Calculated properties

crystal & symmetry & theory & inversion energy by HSE06 (negative if inverted) [eV] & band gap by HSE06 with spin-orbit coupling [eV] & topological band gap by HSE06 [eV] \\
\hline
Ba$_{2}$Ag$_{2}$Sn intermetallic & C2/c, monoclinic & HSE06 with spin-orbit coupling & -0.19 & 0.00 & 0.00 \\